Calculations on FeN₂W [P6₃/mmc, No. 194] with DFT (r2SCAN) yield an AFM ordering temperature (TN) of 487 K, a magnetic ordering temperature in the mean-field approximation of 697 K, a Curie-Weiss temperature θCW of 452 K, a bandwidth of the spin-wave dispersion of 133 meV, a maximum magnon propagation speed of 14 km s⁻¹ and a smallest spin wave velocity of 10 km s⁻¹.
Calculations on BiO₄Ru [C2/c, No. 15] with DFT (r2SCAN) yield an AFM ordering temperature (TN) of 292 K, a magnetic ordering temperature in the mean-field approximation of 417 K, a Curie-Weiss temperature θCW of -475 K, a bandwidth of the spin-wave dispersion of 98 meV, a maximum magnon propagation speed of 44 km s⁻¹ and a smallest spin wave velocity of 26 km s⁻¹.
With DFT (r2SCAN), we obtain for CuFeO₆Pb₂Sr₂ [Pmc2₁, No. 26] an AFM ordering temperature (TN) of 390 K, a magnetic ordering temperature in the mean-field approximation of 771 K and a Curie-Weiss temperature θCW of -709 K.
Calculations on Co₂HfZr₃ [Fmm2, No. 42] with DFT (r2SCAN) yield an AFM ordering temperature (TN) of 176 K, a magnetic ordering temperature in the mean-field approximation of 225 K, a bandwidth of the spin-wave dispersion of 227 meV and a maximum magnon propagation speed of 75 km s⁻¹.